{"formula": "CsLiO", "sg": "Cmce", "xc": "optB86b-vdW", "total magnetic moment [μB per formula unit]": 0.00}
{"formula": "RaIr2O6", "sg": "P-31m", "xc": "r²SCAN", "total magnetic moment [μB per formula unit]": 0.00}
{"formula": "KC3ON4H", "sg": "P21/c", "xc": "r²SCAN", "total magnetic moment [μB per formula unit]": 0.00}
{"formula": "Fe2P2N3Br3", "sg": "P1", "xc": "TPSSh", "total magnetic moment [μB per formula unit]": 0.00}
{"formula": "Ga4C3", "sg": "R-3m", "xc": "r²SCAN", "total magnetic moment [μB per formula unit]": 0.00}
{"formula": "CoCl2", "sg": "P-3m1", "xc": "r2SCAN+rVV10", "total magnetic moment [μB per formula unit]": 0.00}
{"formula": "Ca8La8Mn7Fe8ScO48", "sg": "P1", "xc": "r2SCAN+U", "total magnetic moment [μB per formula unit]": 60.0}
{"formula": "Li2MnGe", "sg": "I4/mmm", "xc": "r²SCAN", "total magnetic moment [μB per formula unit]": 0.00}
{"formula": "GdYFe4", "sg": "R-3m", "xc": "r²SCAN", "total magnetic moment [μB per formula unit]": 0.37}
{"formula": "FeCo5Pt6", "sg": "Cmmm", "xc": "PBE", "remark": "another spin order may be lower", "total magnetic moment [μB per formula unit]": 14.58}
{"formula": "InSe3", "sg": "P1", "xc": "r2SCAN+rVV10", "total magnetic moment [μB per formula unit]": 0.00}
{"formula": "Fe2CoNi", "sg": "P4/mmm", "xc": "revTPSS", "total magnetic moment [μB per formula unit]": 7.25}